At the HSE level, the (100) surface of tetragonal PbTiO3 in P4mm (ending in half a plane of PbO over TiO2, from the bulk band edges) shows a valence band maximum below the vacuum level of 5.53 eV. When PbTiO3 (P4mm) is measured, the surface ionisation energy is 6.9 eV (valence band maximum relative to vacuum).
At the r2SCAN+U level, orthorhombic KBaFeO₃ in Cmce shows an elastic tensor component C11 of 107 GPa, an elastic tensor component C12 of 33.7 GPa, an elastic tensor component C13 of 35.2 GPa, an elastic tensor component C22 of 94.5 GPa, an elastic tensor component C23 of 41.2 GPa and an elastic tensor component C33 of 104 GPa.
According to r2SCAN+rVV10, triclinic C₁₆H₄₈Ge₄In₂P₂ in P1̄ has an effective mass of electrons of 0.49 m_e.
According to r2SCAN+rVV10, amorphous Al₀.₅₄Ba₀.₂₅Si₀.₁₆Sr₀.₀₅O₁.₄₃ (remark: a learned potential made the glass) has an average BEC of Al of 2.57 e, an average BEC of Ba of 2.61 e, an average BEC of O of -1.84 e, an average BEC of Si of 3.05 e and an average BEC of Sr of 2.43 e.
According to r²SCAN, tetragonal Cr₈Rh in I4/mmm has a formation energy from the elements of 0.02 eV/atom.
According to r²SCAN, RaAlSi4O3N5 in Cmc21 has an energy above the ground-state hull of 43 meV/atom, an atomization energy per atom of 6.01 eV/atom, a calculated density of 4.39 g/cm^3 and a SOC-corrected formation energy of -1.999 eV/atom.
At the r2SCAN + spin-orbit coupling level, tetragonal MgHg₃Te₄ in I4̄2m (remark: The undoped crystal's own electrons and holes change the coefficient by 10 μV/K or more up to 10¹⁸ per cm³ at 300 K, up to 10¹⁹ at 600 K and up to 10¹⁹ at 900 K, and the second set's often at heavier doping and lower temperature too. Those values, of which some even have their sign reversed, hang on the gap, and on giving electrons and holes the same relaxation time. r2SCAN usually makes a gap too narrow. HSE06 gives these bands a gap of 0.54 eV) shows an intrinsic carrier concentration ni at T = 300 K of 3.4e+16 cm⁻³, an intrinsic carrier concentration ni at T = 600 K of 7.1e+17 cm⁻³ and an intrinsic carrier concentration ni at T = 900 K of 2.8e+18 cm⁻³.
According to EAM (force field), orthorhombic TiTaCo in Fmmm ((010) biaxial strain, ε = +1.5%) has an energy difference ΔE with respect to the unstrained lattice of 4.465 meV/atom and a mean in-plane stress σ∥ (positive = tensile) of 2.994 GPa.
According to r²SCAN, Ca3ErSc7ThO16 in P21 has a mean atomic volume of 12.2 Å^3/atom.
At the r2SCAN+rVV10 level, Cs3Ba2Ca8Ge4As2 in I4/mmm shows a formation energy from the elements of -0.77 eV/atom.
According to r2SCAN+rVV10, monoclinic Nd₁₂C₆I₁₇ in C2/c has a fully spin-polarised energy range at the top of the valence band of 0.25 eV and an absolute difference between majority- and minority-spin CBM energies of 0.44 eV.
At the r²SCAN level, Hf4C3S in R-3m shows a plasma frequency of 3.44 eV, a Fermi-surface rms average of vF of 5.24 ×10⁵ m/s, a resistivity–mean free path product (ρλ) of 24.8 ×10⁻¹⁶ Ω m², a plasma frequency along the direction where it is lowest of 1.91 eV, a maximum plasma energy ħω_p of 3.99 eV and a figure of merit ρλ along the optimal transport axis of 19.0 ×10⁻¹⁶ Ω m².
At the r2SCAN+U level, rhombohedral Rb₂Pu₃TiO₁₂ in R3̄ shows a per-atom electron population of the occupied Rb(4p) states of 6.0, an occupied Rb 4p band center relative to the valence band maximum of -9.84 eV, a per-atom electron population of the occupied Pu(6d) states of 1.6, an occupied Pu 6d band center relative to the valence band maximum of -3.83 eV, a per-atom electron population of the occupied Pu(5f) states of 4.7 and an occupied Pu 5f band center relative to the valence band maximum of -2.15 eV.
According to r2SCAN+rVV10 and r2SCAN, orthorhombic PNF₂ in Cmc2₁ has a wavenumber of the most intense Raman band of 624 1/cm, an area percentage of the strongest Raman peak of 40, a scattering efficiency of the strongest Raman-active phonon of 53 ×10⁻⁹ per cm per sr, a combined scattering efficiency of all Raman-active modes of 130 ×10⁻⁹ per cm per sr and a mean ε∞ of 2.29.
At the PET-OMat-S (machine-learned potential) level, L12 PtPd3 in Pm-3m shows a mean atomic volume of 15.3 Å^3/atom.
According to PET-OMAD-S (machine-learned potential), TaTiAl6 in Cmme (at 8 GPa) has a mean atomic volume of 14.6 Å^3/atom.